Mo3MnAl2C2 in P3m1; DFT (r2SCAN) (remark: metallic, and in good metals electrons carry most of the heat); Pugh's ductility index (B/G): 1.55; vl: 7.00 km/s; shear wave velocity: 4.12 km/s; average speed of sound: 4.56 km/s; Debye temperature (ΘD): 582 K; minimum phonon thermal conductivity: 1.6 W/m-K
monoclinic Zr4Co3Rh in Pm, monoclinic; DFT (r2SCAN) (remark: metallic, and in good metals electrons carry most of the heat); Pugh's ductility index (B/G): 3.00; vl: 4.89 km/s; shear wave velocity: 2.35 km/s; average speed of sound: 2.64 km/s; Debye temperature (ΘD): 307 K; minimum phonon thermal conductivity: 0.82 W/m-K
C6H4BrNO2Pb in C2/c; r²SCAN+rVV10; Pugh's ductility index (B/G): 2.11; vl: 2.67 km/s; shear wave velocity: 1.44 km/s; average speed of sound: 1.61 km/s; Debye temperature (ΘD): 205 K; minimum phonon thermal conductivity: 0.57 W/m-K
tetragonal BaAu2O4 in I4_1/a, tetragonal; DFT (r2SCAN); Pugh's ductility index (B/G): 3.06; vl: 4.03 km/s; shear wave velocity: 1.92 km/s; average speed of sound: 2.16 km/s; Debye temperature (ΘD): 259 K; minimum phonon thermal conductivity: 0.71 W/m-K
trigonal Sr2AgIn6 in P-3m1, trigonal; DFT (r2SCAN) (remark: metallic, and in good metals electrons carry most of the heat); Pugh's ductility index (B/G): 2.68; vl: 3.18 km/s; shear wave velocity: 1.59 km/s; average speed of sound: 1.78 km/s; Debye temperature (ΘD): 176 K; minimum phonon thermal conductivity: 0.39 W/m-K
cubic YSc3P3 in P2_13, cubic; DFT (r2SCAN) (remark: metallic, and in good metals electrons carry most of the heat); Pugh's ductility index (B/G): 2.37; vl: 6.20 km/s; shear wave velocity: 3.22 km/s; average speed of sound: 3.61 km/s; Debye temperature (ΘD): 403 K; minimum phonon thermal conductivity: 0.99 W/m-K
triclinic Sc5P2 in P-1, triclinic; DFT (r2SCAN) (remark: metallic, and in good metals electrons carry most of the heat); Pugh's ductility index (B/G): 1.93; vl: 6.15 km/s; shear wave velocity: 3.40 km/s; average speed of sound: 3.79 km/s; Debye temperature (ΘD): 413 K; minimum phonon thermal conductivity: 0.97 W/m-K
CsCl-type YIr; DFT (r2SCAN); Pugh's ductility index (B/G): 2.97; vl: 4.12 km/s; shear wave velocity: 1.99 km/s; average speed of sound: 2.23 km/s; Debye temperature (ΘD): 245 K; minimum phonon thermal conductivity: 0.61 W/m-K
tetragonal SrNi4Zn8 in I4/mmm, tetragonal; DFT (r2SCAN) (remark: metallic, and in good metals electrons carry most of the heat); Pugh's ductility index (B/G): 2.88; vl: 4.55 km/s; shear wave velocity: 2.22 km/s; average speed of sound: 2.49 km/s; Debye temperature (ΘD): 306 K; minimum phonon thermal conductivity: 0.85 W/m-K
rhombohedral FeScF6 in R-3, rhombohedral; r²SCAN+U; Pugh's ductility index (B/G): 0.55; vl: 4.19 km/s; shear wave velocity: 3.05 km/s; average speed of sound: 3.30 km/s; Debye temperature (ΘD): 407 K; minimum phonon thermal conductivity: 0.99 W/m-K
cubic Y4Rh7As6 in Im-3m, cubic; DFT (r2SCAN) (remark: metallic, and in good metals electrons carry most of the heat); Pugh's ductility index (B/G): 2.31; vl: 5.19 km/s; shear wave velocity: 2.72 km/s; average speed of sound: 3.04 km/s; Debye temperature (ΘD): 351 K; minimum phonon thermal conductivity: 0.89 W/m-K
monoclinic SrCuSi2 in P2_1/m, monoclinic; DFT (r2SCAN) (remark: metallic, and in good metals electrons carry most of the heat); Pugh's ductility index (B/G): 1.46; vl: 5.68 km/s; shear wave velocity: 3.40 km/s; average speed of sound: 3.76 km/s; Debye temperature (ΘD): 418 K; minimum phonon thermal conductivity: 0.97 W/m-K
orthorhombic BaCrF5 in P2_12_12_1, orthorhombic; r²SCAN+U; Pugh's ductility index (B/G): 1.90; vl: 4.18 km/s; shear wave velocity: 2.32 km/s; average speed of sound: 2.59 km/s; Debye temperature (ΘD): 320 K; minimum phonon thermal conductivity: 0.85 W/m-K
monoclinic Sr2Ag2Al3 in C2/m, monoclinic; DFT (r2SCAN) (remark: metallic, and in good metals electrons carry most of the heat); Pugh's ductility index (B/G): 1.80; vl: 4.46 km/s; shear wave velocity: 2.52 km/s; average speed of sound: 2.81 km/s; Debye temperature (ΘD): 289 K; minimum phonon thermal conductivity: 0.63 W/m-K
orthorhombic La2Al4O9 in Pbam, orthorhombic; DFT (r2SCAN); Pugh's ductility index (B/G): 1.81; vl: 6.98 km/s; shear wave velocity: 3.94 km/s; average speed of sound: 4.38 km/s; Debye temperature (ΘD): 568 K; minimum phonon thermal conductivity: 1.6 W/m-K
triclinic SrMoO3(SeO3) in P-1, triclinic; DFT (r2SCAN); Pugh's ductility index (B/G): 1.93; vl: 4.58 km/s; shear wave velocity: 2.53 km/s; average speed of sound: 2.82 km/s; Debye temperature (ΘD): 345 K; minimum phonon thermal conductivity: 0.91 W/m-K
monoclinic BaIn2As2 in P2_1/m, monoclinic; r²SCAN+rVV10; Pugh's ductility index (B/G): 1.66; vl: 3.61 km/s; shear wave velocity: 2.09 km/s; average speed of sound: 2.32 km/s; Debye temperature (ΘD): 224 K; minimum phonon thermal conductivity: 0.46 W/m-K
hexagonal Ca6NiSb2 in P-62m, hexagonal; r²SCAN+rVV10; Pugh's ductility index (B/G): 1.58; vl: 4.58 km/s; shear wave velocity: 2.68 km/s; average speed of sound: 2.97 km/s; Debye temperature (ΘD): 287 K; minimum phonon thermal conductivity: 0.58 W/m-K
Tl3TaSe3S in R3m; r²SCAN+rVV10; Pugh's ductility index (B/G): 3.31; vl: 2.23 km/s; shear wave velocity: 1.04 km/s; average speed of sound: 1.17 km/s; Debye temperature (ΘD): 112 K; minimum phonon thermal conductivity: 0.25 W/m-K
V2Co2Pt in P4/mbm; DFT (r2SCAN) (remark: metallic, and in good metals electrons carry most of the heat); Pugh's ductility index (B/G): 2.02; vl: 5.90 km/s; shear wave velocity: 3.22 km/s; average speed of sound: 3.59 km/s; Debye temperature (ΘD): 464 K; minimum phonon thermal conductivity: 1.3 W/m-K
YSi in Pnma; DFT (r2SCAN) (remark: metallic, and in good metals electrons carry most of the heat); Pugh's ductility index (B/G): 1.31; vl: 6.49 km/s; shear wave velocity: 3.99 km/s; average speed of sound: 4.40 km/s; Debye temperature (ΘD): 469 K; minimum phonon thermal conductivity: 1.0 W/m-K
tetragonal Pd3Pt2Au in P4/mmm, tetragonal; DFT (r2SCAN) (remark: metallic, and in good metals electrons carry most of the heat); Pugh's ductility index (B/G): 3.77; vl: 4.11 km/s; shear wave velocity: 1.82 km/s; average speed of sound: 2.05 km/s; Debye temperature (ΘD): 245 K; minimum phonon thermal conductivity: 0.69 W/m-K
monoclinic BaSr4Ca in C2/m, monoclinic; DFT (r2SCAN) (remark: metallic, and in good metals electrons carry most of the heat); Pugh's ductility index (B/G): 1.88; vl: 2.80 km/s; shear wave velocity: 1.56 km/s; average speed of sound: 1.74 km/s; Debye temperature (ΘD): 135 K; minimum phonon thermal conductivity: 0.22 W/m-K
monoclinic K2CaP2O7 in P2_1/c, monoclinic; DFT (r2SCAN); Pugh's ductility index (B/G): 1.75; vl: 5.49 km/s; shear wave velocity: 3.13 km/s; average speed of sound: 3.48 km/s; Debye temperature (ΘD): 423 K; minimum phonon thermal conductivity: 1.1 W/m-K